Simulation summary

| crystal | symmetry | functional | result |
|---|---|---|---|
| Si4Ge3C | P-43m | AM05 | conventional cell volume 144.7 Å³; number of atoms in the cell 8 |
| Gd₂TeSe₂ | Immm | r2SCAN+rVV10 | conventional cell volume (Z = 2) 326.7 Å³ |
| Mo₂SnC | P6̄m2 | PET-OMAD-S (machine-learned potential) | conventional cell volume (Z = 1) 56.67 Å³; volume per atom 14.17 Å³ |
| cubic bismuth dioxide | - | GGA-PBEsol | conventional cell volume 161.7 Å³; number of atoms in the cell 12 |
| BaTe₄O₉ | C2/c | HSE | conventional cell volume 1958 Å³; number of atoms in the cell 112 |
| Pt₂MnGa | Fm3̄m | GGA-PBEsol | conventional cell volume (16 atoms) 230.8 Å³ |
| hexagonal close-packed yttrium | - | GGA-PBEsol | conventional cell volume 62.73 Å³; number of atoms in the cell 2 |
| Ca₂VReO₆ | P2₁/c | r2SCAN+U | conventional cell volume 227.2 Å³; number of formula units Z 2; volume per atom 11.36 Å³ |
| YbAm₂NbO₆ | P2₁/c | r²SCAN | conventional cell volume (Z = 2) 276.0 Å³; volume per atom 13.80 Å³ |
| scandium aluminate | R3c | LDA | conventional cell volume (hexagonal axes, 30 atoms) 282.8 Å³ |
| Hf₄WC₅ | R3̄m | MACE-MPA-0 (machine-learned potential) | conventional cell volume (hexagonal axes) 361.6 Å³; number of atoms in the cell 30 |
| PbSi₃O₈ | P2/m | r²SCAN | conventional cell volume (12 atoms) 110.2 Å³ |
| Sr₂Pt₄CuAs₃ | P4̄m2 | r²SCAN | conventional cell volume (Z = 1) 194.3 Å³ |
| Ba₄Al | I4/m | GGA-PBEsol | conventional cell volume (10 atoms) 473.9 Å³ |
| CsNaLiTaS₄ | I4̄ | vdW-DF3-opt2 | conventional cell volume 433.7 Å³; number of formula units Z 2 |
| FeCu₂Ga₃ | P4/mmm | GGA-PBEsol | conventional cell volume (Z = 1) 75.37 Å³ |